DFT results

Task: estimate the r2SCAN+rVV10 result for cesium sodium palladium antimonide (CsNaPdSb2) (space group Cmcm).
Answer: mean Bader basin volume (Cs) 37.2 Å³, mean Bader basin volume (Na) 11.1 Å³, mean Bader basin volume (Pd) 24.6 Å³ and mean Bader basin volume (Sb) 42.0 Å³

Task: estimate the r2SCAN meta-GGA result for Ni14SiP (space group P4/mmm).
Answer: mean Bader basin volume (Ni) 10.3 Å³, mean Bader basin volume (Si) 10.8 Å³ and mean Bader basin volume (P) 12.7 Å³

Q: What does r2SCAN meta-GGA give for La6Ni2Rh (space group P21/c)?
A: The mean Bader basin volume (La) is 30.4 Å³, the mean Bader basin volume (Ni) is 28.1 Å³ and the mean Bader basin volume (Rh) is 29.3 Å³.

Q: What does r2SCAN+rVV10 give for Hg3SbAsS3 (space group P21/c)?
A: The mean Bader basin volume (Hg) is 25.8 Å³, the mean Bader basin volume (Sb) is 22.9 Å³, the mean Bader basin volume (As) is 24.4 Å³ and the mean Bader basin volume (S) is 25.5 Å³.

Task: estimate the r2SCAN meta-GGA result for K3LiMo2O8 (space group P-3m1).
Answer: mean Bader basin volume (K) 18.7 Å³, mean Bader basin volume (Li) 3.5 Å³, mean Bader basin volume (Mo) 10.9 Å³ and mean Bader basin volume (O) 17.6 Å³

Q: What does r2SCAN meta-GGA give for intermetallic Pd3Pt2In2 (space group C2/m)?
A: The mean Bader basin volume (Pd) is 16.1 Å³, the mean Bader basin volume (Pt) is 18.8 Å³ and the mean Bader basin volume (In) is 14.3 Å³.

Task: estimate the r2SCAN meta-GGA result for Dy2Fe2Si2C (space group C2/m).
Answer: mean Bader basin volume (Dy) 15.7 Å³, mean Bader basin volume (Fe) 13.3 Å³, mean Bader basin volume (Si) 19.0 Å³ and mean Bader basin volume (C) 12.8 Å³

Task: estimate the r2SCAN meta-GGA result for intermetallic Sr2Mg3Pd4 (space group Cmce).
Answer: mean Bader basin volume (Sr) 19.1 Å³, mean Bader basin volume (Mg) 7.5 Å³ and mean Bader basin volume (Pd) 32.3 Å³